First-principles data

* Ba2CuTaO6 [Fm-3m]: r2SCAN average on-site force constant of Ba 129 N/m, average on-site force constant of Cu 199 N/m, average on-site force constant of Ta 401 N/m, average on-site force constant of O 161 N/m
* monoclinic Y2VO5 [C2/c, No. 15]: r2SCAN+U specific heat capacity at constant volume cV (T = 298 K) 0.503 kJ/(kg K)
* monoclinic Ag2AlBiO4 [P2/m, No. 10]: r2SCAN conduction-band effective mass 0.67 m_e
* orthorhombic Y2ZrS5 [Pnma, No. 62], at 300 K: r2SCAN lattice thermal conductivity κL of an individual 100 nm crystallite along the a axis 1.9 W m-1 K-1, phonon thermal conductivity in the b direction inside one 100 nm grain 2.5 W m-1 K-1, lattice thermal conductivity along the c axis within a single 100 nm grain 2.5 W m-1 K-1
* orthorhombic Y6AgZn5 [Cmmm, No. 65]: r2SCAN D(EF) 0.80 per eV per atom
* rhombohedral Na2ScReO6 [R-3, No. 148]: r2SCAN shifted to the HSE06 gap no(589 nm) 2.46, n (E ∥ c, λ = 589 nm) 2.49
* orthorhombic potassium octafluororhenate(VI) (K2ReF8) [Pnma, No. 62]: r2SCAN and HSE06 high-frequency dielectric constant 2.21, ionic permittivity 3.15, optical index n 1.49, optical birefringence 0.020, reflectivity below the band gap 0.038, electronic polarizability volume 10.8 Å³ per formula unit
* monoclinic Ag2MgP2S6 [C2/c, No. 15], holes: r2SCAN+SOC largest ratio of power factor to scattering time at 300 K 15 ×10¹⁰ W/(m K² s), largest ratio of power factor to scattering time at 600 K 33 ×10¹⁰ W/(m K² s), largest ratio of power factor to scattering time at 900 K 42 ×10¹⁰ W/(m K² s)